Computed values

Within DFT (PBE), GaAl2BP4 [P3m1] is found to have a cell volume of 148.5 Å³ and a number of formula units Z of 1. Within r2SCAN meta-GGA, tetragonal Sr<sub>2</sub>Ti<sub>2</sub>Sb<sub>2</sub>OF<sub>2</sub> [#139] is found to have a cell volume of 355.7 Å³ and a number of atoms in the cell of 18. BaSrF4 [P4/mmm] was studied in PET-MAD-S 1.6 (machine-learned potential), where its cell volume equals 107.6 Å³ and its number of atoms in the cell equals 6. Within MACE-MPA-0 (machine-learned potential), cubic ordered CaSi<sub>0.5</sub>Ge<sub>0.5</sub>O<sub>3</sub> [#225] is found to have a cell volume (40 atoms) of 401.9 Å³. Within PBE0, hexagonal BaYb<sub>2</sub>F<sub>6</sub> [#189] is found to have a cell volume (Z = 1) of 135.5 Å³ and a volume per atom of 15.05 Å³. Within DFT (PBE), cubic Tl<sub>2</sub>AgTiF<sub>6</sub> [#225] is found to have a cell volume (40 atoms) of 738.9 Å³. rhombohedral Pt<sub>3</sub>CuSi<sub>6</sub> [#166] was studied in BEEF-vdW, where its cell volume (hexagonal axes, 30 atoms) equals 486.1 Å³. trigonal Fr<sub>2</sub>CsH<sub>3</sub> [#164] was studied in r2SCAN meta-GGA, where its cell volume equals 177.8 Å³, its number of atoms in the cell equals 6 and its volume per atom equals 29.64 Å³. Within PET-OMat-S (machine-learned potential), KTlTe2 [I4/mcm] is found to have a cell volume of 594.2 Å³ and a number of formula units Z of 4. orthorhombic Cr<sub>2</sub>ZrTi<sub>2</sub>CN<sub>4</sub> [#44] was studied in PET-OMat-S (machine-learned potential), where its cell volume equals 199.3 Å³ and its number of atoms in the cell equals 20. Within DFT (PBEsol), monoclinic La<sub>6</sub>Ge<sub>2</sub>Se<sub>3</sub>S [#5] is found to have a cell volume of 664.4 Å³ and a number of formula units Z of 2. Within DFT (PBEsol), rhombohedral Cs<sub>3</sub>RhF<sub>6</sub> [#148] is found to have a cell volume (hexagonal axes) of 623.4 Å³ and a number of formula units Z of 3.